Cs2CaTe2 (cesium calcium telluride) in Cmc21, No. 36 | DFT-PBE | magnetic moment 0.00 μB/formula unit
Sr2MnFeO5 in Fmmm | PBE+U (remark: another spin order may be lower) | magnetic moment 0.97 μB/formula unit
TlZn7Sc15HfO32 in Cm, No. 8 | r2SCANh | magnetic moment 0.00 μB/formula unit
Li2InAl in R-3m | DFT (r2SCAN) | magnetic moment 0.00 μB/formula unit
La3GeBi in Cmcm, No. 63 | r2SCAN+rVV10 | magnetic moment 1.02 μB/formula unit
La2BiInO7 in P4122 | DFT (r2SCAN) | magnetic moment 0.00 μB/formula unit
Sr2Hg3CdO6 in C2/m | SCAN | magnetic moment 0.00 μB/formula unit
intermetallic Ti3Cu4 in I4/mmm, No. 139 | LAK | magnetic moment 0.44 μB/formula unit